{"formula": "InCrTe2", "sg": "P-3m1", "xc": "r2SCAN+rVV10", "largest spin moment within a sphere [μB]": 3.38}
{"formula": "monoclinic Na5Ni2(CO3)2(PO4)2", "sg": "Pm", "xc": "r2SCAN+U", "largest spin moment within a sphere [μB]": 1.71}
{"formula": "orthorhombic Ca3Fe2Ge7", "sg": "Cmmm", "xc": "r2SCAN", "largest spin moment within a sphere [μB]": 2.13}
{"formula": "monoclinic K3TlU2Te6", "sg": "C2/m", "xc": "r2SCAN+rVV10", "largest spin moment within a sphere [μB]": 2.15}
{"formula": "monoclinic AgFeP2O7", "sg": "P2_1/c", "xc": "r2SCAN+U", "largest spin moment within a sphere [μB]": 4.04, "mean spin splitting in the top 1 eV of filled states [eV]": 0.006, "mean spin splitting in the bottom 1 eV of empty states [eV]": 0.002, "best other order less best altermagnet [meV per magnetic atom]": 0.3}
{"formula": "tetragonal MnPt5Zn2", "sg": "I4/mmm", "xc": "r2SCAN", "largest spin moment within a sphere [μB]": 4.15}
{"formula": "SrAuTeO6", "sg": "C2", "xc": "r2SCAN", "largest spin moment within a sphere [μB]": 0.32}
{"formula": "tetragonal V5Cr4Ga", "sg": "P4/mmm", "xc": "r2SCAN", "largest spin moment within a sphere [μB]": 1.72}